Computed values

r²SCAN, harmonic run on Ti3Ir2ZnO (space group Fd-3m, cubic), element: Zn finished: r2SCAN first phonon gap ω_top/ω_bottom (no gap = 1) = 1.08, zero-point energy (r2SCAN) = 39.9 meV per atom, vibrational contribution to the entropy at 298 K using the r²SCAN functional = 198.1 J/(mol K), r2SCAN Zn-projected mean phonon frequency ⟨ω⟩ = 214 cm-1, Zn-sublattice mean force constant at the r2SCAN level = 197 N/m, 1D u_rms(Zn) at 0 K (r2SCAN) = 0.0382 Å
r²SCAN, harmonic run on ordered Hf0.5Zr0.5N (space group R-3m, rhombohedral) finished: r2SCAN first phonon gap ω_top/ω_bottom (no gap = 1) = 2.09, zero-point energy (r2SCAN) = 59.9 meV per atom, vibrational contribution to the entropy at 298 K using the r²SCAN functional = 42.6 J/(mol K)
r²SCAN, harmonic run on Ni2Ga3 (space group P-3m1, trigonal), element: Ni finished: r2SCAN first phonon gap ω_top/ω_bottom (no gap = 1) = 1, zero-point energy (r2SCAN) = 32.8 meV per atom, vibrational contribution to the entropy at 298 K using the r²SCAN functional = 157.0 J/(mol K), r2SCAN Ni-projected mean phonon frequency ⟨ω⟩ = 193 cm-1, Ni-sublattice mean force constant at the r2SCAN level = 139 N/m, 1D u_rms(Ni) at 0 K (r2SCAN) = 0.0409 Å